We ran r²SCAN on orthorhombic Li2CdSiO4 (Pmn2_1, no. 31) and found that its longitudinal piezoelectric e constant maximised over direction is 0.94 C/m2, its max. longitudinal piezo coefficient d is 9.4 pC/N, its largest shear piezoelectric strain coefficient is 13.4 pC/N, its absolute value of the hydrostatic piezoelectric charge coefficient is 0.7 pC/N, its maximum longitudinal piezoelectric voltage coefficient is 118 mV m/N and its maximum thickness-mode electromechanical coupling coefficient k_t² is 7.8 %.
We ran r²SCAN on 21H-SiC (P3m1) and found that its longitudinal piezoelectric e constant maximised over direction is 0.03 C/m2, its max. longitudinal piezo coefficient d is 0.1 pC/N, its largest shear piezoelectric strain coefficient is 0.2 pC/N, its absolute value of the hydrostatic piezoelectric charge coefficient is 0.0 pC/N, its maximum longitudinal piezoelectric voltage coefficient is 0.9 mV m/N and its maximum thickness-mode electromechanical coupling coefficient k_t² is 0.0 %.
We ran r²SCAN on wülfingite (Zn(OH)2) and found that its longitudinal piezoelectric e constant maximised over direction is 0.05 C/m2, its max. longitudinal piezo coefficient d is 1.4 pC/N, its largest shear piezoelectric strain coefficient is 6.5 pC/N, its absolute value of the hydrostatic piezoelectric charge coefficient is 0.0 pC/N, its maximum longitudinal piezoelectric voltage coefficient is 29.6 mV m/N and its maximum thickness-mode electromechanical coupling coefficient k_t² is 0.1 %.
When AgCu2TaSe4 (P-42m) is calculated with r²SCAN+rVV10 and r²SCAN, the longitudinal piezoelectric e constant maximised over direction is 0.09 C/m2, the max. longitudinal piezo coefficient d is 3.2 pC/N, the largest shear piezoelectric strain coefficient is 5.8 pC/N, the absolute value of the hydrostatic piezoelectric charge coefficient is 0.0 pC/N, the maximum longitudinal piezoelectric voltage coefficient is 55.1 mV m/N and the maximum thickness-mode electromechanical coupling coefficient k_t² is 0.3 %.
When Mg2ZnO3 (Cc) is calculated with r²SCAN, the longitudinal piezoelectric e constant maximised over direction is 0.91 C/m2, the max. longitudinal piezo coefficient d is 5.7 pC/N, the largest shear piezoelectric strain coefficient is 9.9 pC/N, the absolute value of the hydrostatic piezoelectric charge coefficient is 0.1 pC/N, the maximum longitudinal piezoelectric voltage coefficient is 88.8 mV m/N and the maximum thickness-mode electromechanical coupling coefficient k_t² is 5.7 %.
We ran r²SCAN+rVV10 and r²SCAN on tetragonal barium indium telluride BaIn2Te4 (I422, no. 97) and found that its longitudinal piezoelectric e constant maximised over direction is 0.00 C/m2, its max. longitudinal piezo coefficient d is 0.0 pC/N, its largest shear piezoelectric strain coefficient is 7.2 pC/N, its absolute value of the hydrostatic piezoelectric charge coefficient is 0.0 pC/N, its maximum longitudinal piezoelectric voltage coefficient is 0.0 mV m/N and its maximum thickness-mode electromechanical coupling coefficient k_t² is 0.0 %.
We ran r²SCAN on orthorhombic indium aluminum nitride InAl2N3 (Cmc2_1, no. 36) and found that its longitudinal piezoelectric e constant maximised over direction is 1.48 C/m2, its max. longitudinal piezo coefficient d is 6.0 pC/N, its largest shear piezoelectric strain coefficient is 7.6 pC/N, its absolute value of the hydrostatic piezoelectric charge coefficient is 0.7 pC/N, its maximum longitudinal piezoelectric voltage coefficient is 55.1 mV m/N and its maximum thickness-mode electromechanical coupling coefficient k_t² is 6.3 %.
We ran r²SCAN+rVV10 and r²SCAN on tetragonal zinc beryllium telluride Zn3BeTe4 (I-42m, no. 121) and found that its longitudinal piezoelectric e constant maximised over direction is 0.09 C/m2, its max. longitudinal piezo coefficient d is 1.1 pC/N, its largest shear piezoelectric strain coefficient is 2.2 pC/N, its absolute value of the hydrostatic piezoelectric charge coefficient is 0.0 pC/N, its maximum longitudinal piezoelectric voltage coefficient is 12.9 mV m/N and its maximum thickness-mode electromechanical coupling coefficient k_t² is 0.1 %.
When orthorhombic CuGaTeSe (I2_12_12_1, no. 24) is calculated with r²SCAN+rVV10 and r²SCAN, the longitudinal piezoelectric e constant maximised over direction is 0.08 C/m2, the max. longitudinal piezo coefficient d is 1.0 pC/N, the largest shear piezoelectric strain coefficient is 1.9 pC/N, the absolute value of the hydrostatic piezoelectric charge coefficient is 0.0 pC/N, the maximum longitudinal piezoelectric voltage coefficient is 8.5 mV m/N and the maximum thickness-mode electromechanical coupling coefficient k_t² is 0.0 %.
We ran r²SCAN on tetragonal YBi(AsO4)2 (I-4m2, no. 119) and found that its longitudinal piezoelectric e constant maximised over direction is 0.49 C/m2, its max. longitudinal piezo coefficient d is 4.0 pC/N, its largest shear piezoelectric strain coefficient is 7.7 pC/N, its absolute value of the hydrostatic piezoelectric charge coefficient is 0.0 pC/N, its maximum longitudinal piezoelectric voltage coefficient is 27.2 mV m/N and its maximum thickness-mode electromechanical coupling coefficient k_t² is 0.8 %.
We ran r²SCAN+U and HSE06 on DyCrO4 (I4122) and found that its longitudinal piezoelectric e constant maximised over direction is 0.00 C/m2, its max. longitudinal piezo coefficient d is 0.0 pC/N, its largest shear piezoelectric strain coefficient is 2.7 pC/N, its absolute value of the hydrostatic piezoelectric charge coefficient is 0.0 pC/N, its maximum longitudinal piezoelectric voltage coefficient is 0.0 mV m/N and its maximum thickness-mode electromechanical coupling coefficient k_t² is 0.0 %.